Calculated properties

Compound  Symmetry  Functional  Result
RhBe<sub>5</sub>  F-43m  DFT (r2SCAN)  calculated density 4.72 g/cm³; E<sub>hull</sub> (compound itself excluded from the hull) -44 meV per atom; E<sub>coh</sub> 4.46 eV per atom; DOS(E<sub>F</sub>) 0.25 per eV per atom
NaMgAs  P4/nmm  r2SCAN+rVV10  calculated density 2.99 g/cm³; E<sub>hull</sub> (compound itself excluded from the hull) -96 meV per atom; E<sub>coh</sub> 2.79 eV per atom
PbGeMo<sub>2</sub>S<sub>6</sub>  Pc  r2SCAN+rVV10  calculated density 5.27 g/cm³; E<sub>hull</sub> (compound itself excluded from the hull) 42 meV per atom; E<sub>coh</sub> 4.52 eV per atom
Mo3Re3Si2B  P-62m  DFT (r2SCAN)  calculated density 12.70 g/cm³; E<sub>hull</sub> (compound itself excluded from the hull) 71 meV per atom; E<sub>coh</sub> 6.37 eV per atom; DOS(E<sub>F</sub>) 0.87 per eV per atom